First-principles data

compound  symmetry  functional  result
W5Ag3  Immm  DFT-PBEsol  volume of the unit cell 254.8 Å³; number of formula units Z 2; volume per atom 15.93 Å³
Al2GeSe  I-42d  r²SCAN+rVV10  volume of the unit cell (16 atoms) 376.0 Å³
ordered Hf0.2Zr0.8N  I4/m  DFT-r2SCAN  volume of the unit cell (20 atoms) 239.4 Å³
CaMgCdBr6  P312  r²SCAN+rVV10  volume of the unit cell (9 atoms) 263.1 Å³
Hg2SSe  R-3m  PET-OMAD-S (machine-learned potential)  volume of the unit cell (hexagonal axes) 257.5 Å³; number of formula units Z 3
KY2F7  Cmmm  r²SCAN+D3(BJ)  volume of the unit cell (Z = 2) 335.4 Å³
Cd2AsI  P3m1  DFT (LDA)  volume of the unit cell 127.8 Å³; number of formula units Z 1
aluminium antimonide (AlSb)  F-43m  AM05  volume of the unit cell 237.4 Å³; number of formula units Z 4
Fe4CoB3  Cmcm  DFT-r2SCAN  volume of the unit cell (32 atoms) 286.4 Å³; volume per atom 8.950 Å³
TlMnBrCl2  P4/mmm  r²SCAN+U+rVV10  volume of the unit cell 131.5 Å³; number of formula units Z 1
FeGa5  I4/mcm  DFT-r2SCAN  volume of the unit cell 383.8 Å³; number of formula units Z 4
Ca2VO4  Pbam  DFT-HSE06  volume of the unit cell 165.8 Å³; number of formula units Z 2